Calculated properties

LiNbO3-type ZnTiO3 in R3c / rigid-ion Morse (force field) / cell volume V (hexagonal axes): 303.4 Å³ / number of atoms in the cell: 30
CdHfO$_{3}$ in R32 / MACE-MPA-0 (machine-learned potential) / conventional cell volume (hexagonal axes, 30 atoms): 405.9 Å³
CsAs$_{4}$O$_{6}$F in P1 / rev-vdW-DF2 / volume of the unit cell: 221.5 Å³ / number of formula units Z: 1
TaMn$_{6}$Ir$_{6}$ in Cmmm / r²SCAN / conventional cell volume (52 atoms): 741.5 Å³
Ca$_{10}$MgCd in I4/mmm / r²SCAN / cell volume V: 926.3 Å³ / number of formula units Z: 2
Zn2AlNS2 in Cmc21 / SevenNet-0+D3(BJ) (machine-learned potential) / unit cell volume (24 atoms): 387.7 Å³
ZrS$_{2}$ in P2$_{1}$/c / PET-MAD-S 1.6 (machine-learned potential) / cell volume: 251.0 Å³ / number of atoms in the cell: 12
MnFeRe$_{2}$O$_{8}$ in Cm / r2SCAN+U / conventional cell volume: 264.2 Å³ / number of formula units Z: 2